First-principles data

Crystal & Space group & Functional & Result & experimental value \\
\hline
BiF3 & P-3c1 & r²SCAN shifted to the HSE06 gap + SOC & refractive index n (λ → ∞) 1.93; electronic dielectric constant 3.72; refractive index at 589 nm 1.97; Δn (long-wavelength limit) 0.015; birefringence at 589 nm 0.018; V$_d$ 32 & BiF3 (phase not stated): refractive index = 1.74 (at 589 nm) \\
Br2 Cl1 Pb1 Rb1 & I4/mcm & r²SCAN shifted to the HSE06 gap + SOC & refractive index n (λ → ∞) 2.04; electronic dielectric constant 4.15; refractive index at 589 nm 2.22; Δn (long-wavelength limit) 0.060; birefringence at 589 nm 0.093; direct optical absorption onset E$_{onset}$ at 1 μm⁻¹ 1.78 eV & - \\